Computed values

With DFT (r2SCAN), we obtain for Sc4OsGa3 in P4/mmm, no. 123 a Ga 4p electron count per atom (filled states) of 2.4 and a gallium 4p band centre (filled states only, Fermi level at zero) of -2.53 eV.